Simulation summary

Ba2SrWO6 [No. 146]
functional: DFT (r2SCAN)
average volume per atom: 17 Å^3/atom

(SeOCl2)(BrCl)2 [No. 1]
functional: optB86b-vdW
average volume per atom: 29 Å^3/atom

CaZnIn2 [No. 140]
functional: r²SCAN+rVV10
average volume per atom: 23 Å^3/atom

SrAs2 [No. 11]
functional: hybrid DFT (HSE06)
average volume per atom: 26 Å^3/atom

Mg3Al2O6 [No. 12]
functional: hybrid DFT (HSE06)
average volume per atom: 9 Å^3/atom

D022 titanium trialuminide
functional: DFT (PBEsol)
average volume per atom: 16 Å^3/atom

Ba2NiIrO6 [No. 166]
functional: DFT (r2SCAN)
average volume per atom: 14 Å^3/atom

In2Te2S [No. 44]
functional: hybrid DFT (HSE06)
average volume per atom: 35 Å^3/atom